Computed values

At the r2SCAN level, Sc2RuAuC (space group P4/mmm) shows a volume of 16.0 Å³ per atom. According to r2SCAN, Cm2GeMoO8 (space group I-4) has a volume of 12.8 Å³ per atom.